PET-OMAD-S (machine-learned potential) predicts that orthorhombic ZnSiN2 has a unit cell volume of 164.3 Å³ and a number of atoms in the cell of 16.